InGa6P7 (Imm2), +0.8% biaxial strain in the (001) plane by DFT (PBEsol) => static dielectric constant ε_0 13.1
non-crystalline Al2O3–SiO2–CaO (40.8 mol% Al2O3, 39.4 mol% SiO2, 19.7 mol% CaO) by r²SCAN+rVV10 (remark: a learned potential made the glass; this method failed its lab check; its conductivities tend to be low) => diffuson thermal conductivity (Allen-Feldman) at 300 K 1.07 W/(m K), D_th at 300 K 0.500 mm²/s
C5H16N2O11S2U (P-1) by r²SCAN+rVV10 => U-site V_zz 104 ×10²¹ V/m², asymmetry parameter of the electric field gradient at U 0.30
TaFeNi2 (Amm2) by BEEF-vdW => average DOS within approximately ±0.2 eV of the Fermi level 0.671 states/eV per atom, spin polarization around the Fermi energy -54.82 %, maximum site-projected spin moment 1.203 μB
TiPtTe4 (P2/m), at 6 GPa by PBEsol+DMFT => max. long-lived d moment (PM state) 0.281 μB, largest equal-time local magnetic moment of any d shell 1.575 μB, quasiparticle mass enhancement factor m*/m_b 1.210
HoYCu2O4 (P-3m1) by r2SCAN meta-GGA => average volume per atom 15.2 Å³/atom
SnBS3 (P2_1/c), CB electrons by HSE06 with spin–orbit coupling => max. power factor/τ (T = 300 K) 8.6 ×10¹⁰ W/(m K² s), max. power factor/τ (T = 600 K) 24 ×10¹⁰ W/(m K² s), max. power factor/τ (T = 900 K) 38 ×10¹⁰ W/(m K² s)
Pt5InP (P4/mmm), In/Pt site exchange, charge: 0 by r2SCAN meta-GGA => swap energy ΔE_swap for two nearby atoms 2.79 eV
Ni4Rh4Ga (I4/mmm) by r2SCAN meta-GGA => distance between the nearest rhodium and gallium atoms 2.53 Å, distance between the nearest nickel and rhodium atoms 2.57 Å
Na2MnF4 (Pbam) by r²SCAN+U shifted to the HSE06 gap => direct absorption edge (α = 1 μm⁻¹) 5.86 eV, computed absorption onset energy minus bandgap 1.04 eV, direct absorption edge (α = 10 μm⁻¹) 8.38 eV, optical absorption coefficient for vertical transitions at a wavelength of 589 nm 0.00 per μm, ideal solar cell efficiency η (thickness L = 0.5 μm, direct absorption) 0.0 %
Mg3Al14O24 (Cm), holes by HSE06 with spin–orbit coupling (remark: The holes are so heavy that they may hop rather than move in bands, which the calculation assumes) => Seebeck coefficient S at T = 900 K and doping concentration 1e+18 cm⁻³ 756 μV/K, Seebeck coefficient S at T = 900 K and doping concentration 1e+19 cm⁻³ 558 μV/K, Seebeck coefficient S at T = 900 K and doping concentration 1e+20 cm⁻³ 358 μV/K, Seebeck coefficient S at T = 900 K and doping concentration 1e+21 cm⁻³ 150 μV/K
MgSnO3 (P21/m), -2.4% uniaxial strain along [010] by optB88-vdW => average volume per atom 13.7 Å³/atom